First-principles data

Q: What does r²SCAN give for orthorhombic Pt₂MoGe₂Si in Pmc2₁, no. 26?
A: The unscreened Drude ħω_p is 3.47 eV, the lowest bare plasma energy over all polarisations is 2.57 eV, the lowest bulk plasmon energy is 19.97 eV, the solar absorptance αs (opaque) is 52 %, the T_lum (film thickness 10 nm) is 23 % and the hyperbolic spectral bandwidth Δ(ħω) is 0.00 eV.

Q: What does SevenNet-0 (machine-learned potential) give for orthorhombic GaAlSrTe₄ in I222, no. 23?
A: The heat of formation is -0.8 eV per atom.

Task: estimate the r2SCAN+rVV10 with HSE06 band edges result for the Ir(111) [Fm3̄m]/WS₂(0001) [P6₃/mmc] interface (remark: this method failed a lab check: a barrier's change between two metals on one substrate).
Answer: n-type Schottky barrier height 0.723 eV and p-type Schottky barrier height 0.781 eV

Q: What does r²SCAN give for tetragonal Bi₃Pd₁₂Cr in P4/mmm, no. 123?
A: The magnetization M is 0.0 μ_B/atom.

Q: What does r2SCAN+U give for monoclinic CoNa₂Cl₂F₂ in C2/m, no. 12?
A: The volume is 17 Å^3/atom.

Task: estimate the r2SCAN+rVV10 result for Cs2U2TiS6 in C2/m.
Answer: principal component of the electric field gradient at the cesium site -14.5 ×10²¹ V/m², asymmetry parameter η of the Cs EFG tensor 0.04, unsigned quadrupole coupling constant (QCC) of Cs 1.21 MHz, highest zero-field quadrupole resonance frequency of the Cs nuclei 0.258 MHz, principal component of the electric field gradient at the titanium site 3.26 ×10²¹ V/m² and asymmetry parameter η of the Ti EFG tensor 0.36

Q: What does r²SCAN give for monoclinic GaPd₃Mn in C2/c, no. 15?
A: The unsigned quadrupole coupling constant (QCC) of Ga is 8.41 MHz and the highest zero-field quadrupole resonance frequency of the Ga nuclei is 4.34 MHz.

Q: What does r²SCAN give for tetragonal Pt₄Sr₂Si₂As in I4̄m2, no. 119?
A: The imaginary dielectric function ε2 (interband only) at 3 eV is 8.0 and the imaginary dielectric function ε2 (interband only) at 5 eV is 6.4.

Task: estimate the r²SCAN result for double perovskite TaYbBa₂O₆.
Answer: effective density of states in the valence band at 300 K 1.8e+20 cm^-3, valence-band separation Ev1 − Ev2 within the VBM spin channel 0.00 eV and splitting between the highest spin-up and highest spin-down valence states 0.44 eV

Task: estimate the r²SCAN result for Ag2CdSiS4 in I-42m.
Answer: Pugh's ratio B/G 3.77, P-wave velocity VP 4.38 km/s, shear sound velocity 1.94 km/s, Debye velocity 2.19 km/s, ΘD 231 K and κ_min 0.58 W/(m·K)

Q: What does HSE give for substitutional boron complexed with substitutional arsenic in α-germanium?
A: The binding energy of the complex (p-type limit, EF = Ev, energy released on pairing) is 0.23 eV, the binding energy of the complex (EF = Ev + Eg/2, energy released on pairing) is 0.23 eV, the binding energy of the complex (n-type limit, EF = Ec, energy released on pairing) is 0.23 eV and the binding energy of the complex (neutral pair from neutral constituents, energy released on pairing) is 0.98 eV.

Task: estimate the HSE result for orthorhombic TiNbO₅H in Pnma, no. 62.
Answer: calculated smallest direct gap 4.82 eV and calculated band-gap energy (incl. SOC) 4.64 eV

Task: estimate the r²SCAN result for triclinic Ga₂InAg₆ in P1̄, no. 2.
Answer: density of states at the Fermi level 0.22 per eV per atom

Q: What does r²SCAN give for a sheet of Zr4Se3Te5?
A: The ionisation energy is 5.0 eV.

Q: What does HSE give for hexagonal VTa₂C in P6₃/mmc, no. 194?
A: The min. optical phonon freq. at Γ (imag. as negative) is -160.4 cm^-1.

Task: estimate the HSE result for monoclinic K₂Sr₃Mn₂P₆O₂₁ in P2₁, no. 4.
Answer: maximum absolute site-projected moment within Mn spheres 4.18 Bohr magnetons

Task: estimate the r²SCAN result for Ca3Ag7Zn2 in R-3m.
Answer: volume 21 Å^3/atom

Q: What does r2SCAN+rVV10 give for monoclinic CuBaKBr₄ in P2₁/m, no. 11?
A: The bromine 4p occupation number per atom is 5.7 and the normalized first moment of the occupied Br 4p projected density of states about the VBM is -3.18 eV.

Task: estimate the r2SCAN+U+rVV10 result for triclinic FeCs₄O₃ in P1̄, no. 2.
Answer: one-dimensional rms displacement of Cs atoms at 0 K 0.047 Å, one-dimensional rms displacement of Fe atoms at 0 K 0.048 Å and one-dimensional rms displacement of O atoms at 0 K 0.077 Å

Q: What does GGA-PBEsol give for rhombohedral Ag₃Si₂ in R3̄m, no. 166 (on the lattice of Cu3Si2)?
A: The min. optical phonon freq. at Γ (imag. as negative) is 95.15 cm^-1.

Task: estimate the r2SCAN+SOC result for monoclinic ZrCe₂Ba₃As₆ in C2/m, no. 12.
Answer: Eg (r2SCAN+SOC) 0.48 eV

Task: estimate the HSEsol result for triclinic SnTi₂Si₃C₆ in P1, no. 1 (remark: doubtful: this method may have relaxed the cell to another structure than the given one).
Answer: calculated band-gap energy 0.7 eV

Task: estimate the r2SCAN with HSE06 band edges result for Al on Mg's site in Mg3BN3 in P4/mmm (site 1a at 0 0 0, in the growth that favours it most).
Answer: formation energy with the Fermi level at midgap 0.07 eV

Task: estimate the HSE result for trigonal ZrHf₂CN₂ in P3m1, no. 156.
Answer: min. optical phonon freq. at Γ (imag. as negative) 103.1 cm^-1